When tetragonal BaBiMg2Sn (space group P4/nmm) (wavelength: 633, thickness: 10) is calculated with r2SCAN+rVV10, the lowest principal plasma energy is 0.45 eV, the ratio of the second-largest to the largest principal plasma energy is 1, the reflectance at 633 nm is 47 %, the plasmonic FOM (−Re ε/Im ε) at 633 nm is 0.00, the L* is 76 and the a* (CIE 1976 L*a*b*) is -2.
When hexagonal LiNaSn (space group P6_3/mmc) is calculated with r2SCAN+rVV10, the lowest principal plasma energy is 3.79 eV, the integrated solar absorptance A_sol of an optically flat surface is 42 %, the plasmonic FOM (−Re ε/Im ε) at 1064 nm is 1.83, the reflectance at 1064 nm is 72 %, the luminous transmittance in daylight (10 nm film) is 80 % and the reflectivity difference ΔR between polarisations at λ = 1064 nm is 37 points.
When trigonal AlLi8N (space group P3m1) (wavelength: 800, thickness: 10) is calculated with DFT (r2SCAN), the lowest principal plasma energy is 0.02 eV, the ratio of the second-largest to the largest principal plasma energy is 1, the reflectance at 800 nm is 97 %, the plasmonic FOM (−Re ε/Im ε) at 800 nm is 14.22, the L* is 98 and the a* (CIE 1976 L*a*b*) is -2.
We ran DFT (r2SCAN) on cubic Nb6PdRu (space group Pm-3) (wavelength: 633, thickness: 10) and found that its lowest principal plasma energy is 3.74 eV, its reflectance at 633 nm is 70 %, its plasmonic FOM (−Re ε/Im ε) at 633 nm is 0.32, its L* is 86, its a* (CIE 1976 L*a*b*) is 0.00 and its CIE 1976 colour parameter b* is 2.
When tetragonal Cd2InSr (space group P4/mmm) (wavelength: 532, thickness: 10) is calculated with DFT-PBEsol, the lowest principal plasma energy is 6.06 eV, the reflectance at 532 nm is 78 %, the plasmonic FOM (−Re ε/Im ε) at 532 nm is 1.83, the L* is 91, the a* (CIE 1976 L*a*b*) is 0.00 and the CIE 1976 colour parameter b* is 4.
We ran DFT (r2SCAN) on tetragonal Al4AuPd (space group I4_1/amd) and found that its lowest principal plasma energy is 7.80 eV, its integrated solar absorptance A_sol of an optically flat surface is 22 %, its plasmonic FOM (−Re ε/Im ε) at 633 nm is 4.77, its reflectance at 633 nm is 90 % and its luminous transmittance in daylight (10 nm film) is 70 %.
We ran DFT-PBEsol on hexagonal AlB4Sc (space group P6/mmm) (wavelength: 555, thickness: 10) and found that its lowest principal plasma energy is 4.99 eV, its ratio of the second-largest to the largest principal plasma energy is 0.71, its transparency bandwidth above the lowest plasmon energy is 0.00 eV, its reflectance at 555 nm is 27 %, its plasmonic FOM (−Re ε/Im ε) at 555 nm is 0.00 and its L* is 60.
When monoclinic As4BaCu4Ra (space group C2/m) is calculated with DFT (r2SCAN), the lowest principal plasma energy is 3.32 eV, the integrated solar absorptance A_sol of an optically flat surface is 49 %, the plasmonic FOM (−Re ε/Im ε) at 555 nm is 0.00, the reflectance at 555 nm is 28 % and the reflectivity difference ΔR between polarisations at λ = 555 nm is 35 points.